formula, space group, system, functional, result
trigonal NaCa3S2Br3, "P3m1, trigonal", -, r2SCAN+rVV10, exfoliation energy 22.9 meV/Å²
monoclinic BiMgAsTe4, "C2/m, monoclinic", -, r2SCAN+rVV10, exfoliation energy 38.5 meV/Å²; exfoliation energy without the dispersion term 22.3 meV/Å²
alpha-MoTe2, -, -, r2SCAN+D4, exfoliation energy 19.8 meV/Å²; depth of a free layer's highest filled level below the vacuum's 5.04 eV; net moment of a free layer 0 μB per nm²; theoretical excess of a free layer's least direct gap over its band gap 0.00 eV; theoretical excess of a free layer's band gap over the crystal's 0.24 eV
AcCl2F, P63/mmc, -, optB86b-vdW, exfoliation energy 15.1 meV/Å²
rhombohedral La2PCl2, "R-3m, rhombohedral", -, r2SCAN+rVV10, exfoliation energy 12.8 meV/Å²
orthorhombic WTe2, "Pnma, orthorhombic", -, r2SCAN+D4, exfoliation energy 18.3 meV/Å²
trigonal VPS3, "P-31m, trigonal", orbitals: P S V, r2SCAN+rVV10, exfoliation energy 16.6 meV/Å²; share of P s at the top of a free layer's filled states 0.0 %; share of P p at the top of a free layer's filled states 1 %; share of S s at the top of a free layer's filled states 0.0 %; share of S p at the top of a free layer's filled states 15 %; share of V s at the top of a free layer's filled states 1 %
rhombohedral Mg2SCl2, "R-3m, rhombohedral", -, optB86b-vdW, exfoliation energy 16.7 meV/Å²